Computed values

Compound	Symmetry	Functional	Result
monoclinic SnTi3O8	C2/m	PET-OMat-S (machine-learned potential)	cell volume V 268.4 Å³; number of atoms in the cell 24
CeRh	Cmcm	DFT (PBE)	unit cell volume (8 atoms) 175.7 Å³